Computed values

Formula, Symmetry, Theory, Remark, Result
UOS, P4/nmm, r2SCAN, -, unit-cell volume 100.0 Å³; number of atoms in the cell 6
Y2PtAl, #38, r2SCAN, -, volume of the unit cell 187.5 Å³; number of atoms in the cell 8
Cs3AgAu2Sb2, #12, HSE06, -, unit cell volume 616.3 Å³; number of formula units Z 2; volume per atom 38.52 Å³
GeSiO4, #82, CHGNet 0.3.0 (machine-learned potential), -, volume of the conventional unit cell 190.4 Å³; number of atoms in the cell 12
In6N2P3Sb, #6, LDA, -, unit cell volume (12 atoms) 270.9 Å³; volume per atom 22.58 Å³
MnZnF4, #2, HSE06, not the ground state, unit cell volume (24 atoms) 295.5 Å³
Cd4Se3S, P-43m, HSE06, -, cell volume 225.0 Å³; number of formula units Z 1
Li2Fe5S8, #81, r2SCAN+rVV10, -, unit cell volume (Z = 1) 295.9 Å³; volume per atom 19.73 Å³